1. monoclinic silver lead chloride AgPb5Cl12 in C2/m: r²SCAN+rVV10 Ag spin moment magnitude (with SOC) 0.38 Bohr magnetons